Computed values

- Mg3Cd5 [P3m1]: PBEsol volume of the unit cell 168.4 Å³, number of formula units Z 1
- Sc4Mn4PbSi3 [I4mm]: r2SCAN volume of the unit cell 440.6 Å³, number of atoms in the cell 24
- La6Pt13In4 [Im-3m]: r2SCAN volume of the unit cell (46 atoms) 980.7 Å³, volume per atom 21.32 Å³
- fcc zirconium: r2SCAN volume of the unit cell 93.28 Å³, number of atoms in the cell 4
- sulfur mononitride [P21/c]: r2SCAN+D3(BJ) volume of the unit cell 133.5 Å³, number of formula units Z 4
- Pb8Se5STe2 [F222]: r2SCAN volume of the unit cell (64 atoms) 1951 Å³, volume per atom 30.48 Å³
- TiAl12 [Im-3]: revTPSS volume of the unit cell 435.6 Å³, number of atoms in the cell 26
- Sc5Pb3 [P63/mcm]: HSE06 volume of the unit cell 386.4 Å³, number of atoms in the cell 16